DFT results

According to rev-vdW-DF2, Ti$_{2}$SiTe$_{6}$ [#12] has a volume of the conventional unit cell of 506.0 Å³ and a number of atoms in the cell of 18. At the LDA level, MoPt$_{2}$Ni [#123] (remark: doubtful) shows a conventional cell volume (Z = 1) of 54.90 Å³. According to r²SCAN+rVV10, La$_{4}$Te$_{7}$ [#111] has a unit cell volume of 369.2 Å³ and a number of atoms in the cell of 11. According to PBEsol, Y2Pt2O5 [P42/m] has a unit cell volume of 222.7 Å³, a number of formula units Z of 2 and a volume per atom of 12.37 Å³.